First-principles data

Task: estimate the r2SCAN result for catamarcaite Cu6GeWS8 (for T = 300 K).
Answer: median free path (heat carriers) 160 nm, median speed (heat carriers) 2.2 km/s and median lifetime (heat carriers) 70 ps

Q: What does r2SCAN give for ZnGa2O4 (Imma) (for T = 600 K)?
A: The median free path (heat carriers) is 70 nm, the median speed (heat carriers) is 4.0 km/s and the median lifetime (heat carriers) is 14 ps.

Task: estimate the r2SCAN result for perovskite KMgH3 (for T = 600 K).
Answer: median free path (heat carriers) 13 nm, median speed (heat carriers) 4.0 km/s and median lifetime (heat carriers) 3.8 ps

Q: What does r2SCAN give for Y2O2(SO4) (C2/c) (for T = 300 K)?
A: The median free path (heat carriers) is 11 nm, the median speed (heat carriers) is 2.8 km/s and the median lifetime (heat carriers) is 3.9 ps.